{"formula": "tetragonal SnZn2Ni5", "sg": "#139", "xc": "r2SCAN", "ρ_calc [g/cm^3]": 9.35, "E_compound − E_competing phases [meV/atom]": 22, "cohesive energy Ec [eV per atom]": 3.86, "DOS at the Fermi level [per eV per atom]": 0.46}
{"formula": "monoclinic Cu7O3", "sg": "#15", "xc": "r2SCAN", "ρ_calc [g/cm^3]": 7.47, "E_compound − E_competing phases [meV/atom]": 42, "cohesive energy Ec [eV per atom]": 4.00, "DOS at the Fermi level [per eV per atom]": 0.19}